Computed values

Within DFT (r2SCAN), SrZnMnSe3 (Cmcm) is found to have an effective mass of electrons of 0.76 m_e.